Calculated properties

Calculations on rock-salt sodium bromide (space group Fm-3m) with MACE-MPA-0 (machine-learned potential) yield a volume of the conventional unit cell of 220.7 Å³ and a number of atoms in the cell of 8. With r2SCAN meta-GGA, we obtain for K2NiF4-type calcium orthogermanate a unit cell volume of 164.0 Å³, a number of formula units Z of 2 and a volume per atom of 11.71 Å³.